Computed values

formula	symmetry	theory	remark	magnetic moment [μB per formula unit]
YCo2GeAs	Fmm2, no. 42	r2SCAN+rVV10	another spin order may be lower	1.56
Sc2BeB5	R-3m, no. 166	DFT-PBE	-	0.00
KMnHf2F11	P-1, no. 2	PBE+U	another spin order may be lower	5.00
TiSn7O16	Immm, no. 71	DFT-r2SCAN	-	0.00